| Formula | Functional | Remark | Work of separation per unit area [J/m2] |
|---|---|---|---|
| cubic CoSi<sub>2</sub> (111) on a monoclinic ScAl<sub>3</sub>N<sub>4</sub> (010) [wurtzite (11-20)] substrate | r²SCAN+rVV10 | this method failed a lab check: work of separation | 1.93 |